Computed values

Compound & Symmetry & Functional & Result \\
\hline
AuInSn & F-43m & r2SCAN & unit-cell volume (12 atoms) 292.5 Å³ \\
wurtzite indium monoantimonide & - & PET-OMat-S (machine-learned potential) & unit cell volume (4 atoms) 146.1 Å³ \\
orthorhombic Y$_2$Cu$_2$Ga & Immm & r2SCAN & unit cell volume 195.6 Å³; number of atoms in the cell 10 \\
tetragonal YPdZnSi$_2$ & I$\bar{4}$m2 & r²SCAN+SOC & cell volume 167.9 Å³; number of atoms in the cell 10 \\
calcite-type InBO3 & R-3c & r²SCAN+rVV10 & conventional cell volume (hexagonal axes) 312.0 Å³; number of atoms in the cell 30 \\
La2IrRhAu & Pm & PBEsol & volume of the unit cell (5 atoms) 112.3 Å³; volume per atom 22.46 Å³ \\
Cs2TiBrI5 & I4mm & LDA & unit-cell volume (Z = 2) 657.9 Å³ \\
monoclinic Li$_4$NbFe$_3$O$_8$ & C2/m & PBE+U & unit cell volume (Z = 2) 316.8 Å³ \\